- C2 Ge1 Si8 Sn5 [Amm2, no. 38]: PBEsol (remark: doubtful: the cell and its end members may not have kept one structure) energy of mixing from Si4CGe3 and Si4CSn3 in the Pmm2 structure 27.92 meV/atom